Calculations on Mg3TeSe2 (Immm, No. 71) with an optimally tuned hybrid (PBE-based) yield a tuned share of exact exchange at short range of 36.9 % and a spread of the Wannier function that it's tuned on of 2.98 Å².
With an optimally tuned hybrid (PBE-based), we obtain for orthorhombic CaHfO3 (Pnma) a tuned share of exact exchange at short range of 28.1 % and a spread of the Wannier function that it's tuned on of 1.11 Å².